crystal	symmetry	theory	energy separation ΔE to the next valence band [eV]
SrAs<sub>2</sub>Se<sub>4</sub>	P1, no. 1	r²SCAN+rVV10	0.51
NbNa<sub>3</sub>S<sub>4</sub>	Fdd2, no. 43	DFT-r2SCAN	0.00
UCs<sub>2</sub>As<sub>2</sub>S<sub>6</sub>	C2/m, no. 12	r²SCAN+rVV10	0.23
Bi<sub>2</sub>O<sub>9</sub>Se<sub>2</sub>	P-1, no. 2	DFT-r2SCAN	0.01
PbCa<sub>2</sub>BaCl<sub>8</sub>	P2/m, no. 10	r²SCAN+rVV10	0.59
CaAgPaS4	Imma	r²SCAN+rVV10	0.00
Ge2SeS	R3m	r²SCAN+rVV10	1.50
Ba4NiO6	R-3c	r²SCAN+U	0.00
C12HNF10	C2	r²SCAN+rVV10	0.58
Rb2Ra2O3	C2/m	r²SCAN+rVV10	0.00
TbZn2PN4	I-42m	DFT-r2SCAN	0.92
PdFr<sub>2</sub>Te<sub>2</sub>	Immm, no. 71	r²SCAN+rVV10	0.05